First-principles data

Task: estimate the diffusion Monte Carlo on cohesion (with LDA's fixed nodes) result for Al2SrSe4 (space group Cccm).
Answer: cohesive energy E_coh from diffusion quantum Monte Carlo 4.20 eV/atom

Task: estimate the diffusion Monte Carlo on cohesion (with LDA's fixed nodes) result for KCN (space group Pmmn).
Answer: cohesive energy E_coh from diffusion quantum Monte Carlo 4.82 eV/atom